DFT results

crystal, symmetry, method, result
Mo2CGe, R3m, SevenNet-0 (machine-learned potential), "unit cell volume (hexagonal axes, 12 atoms) 160.6 Å³; volume per atom 13.39 Å³"
LiCl, F-43m, hybrid DFT (HSE06), cell volume (8 atoms) 164.6 Å³
Rb2MnF6, Fm-3m, AM05, unit cell volume 639.0 Å³; number of formula units Z 4
SrZn3Ge2, C2/m, DFT (r2SCAN), unit cell volume (Z = 4) 473.3 Å³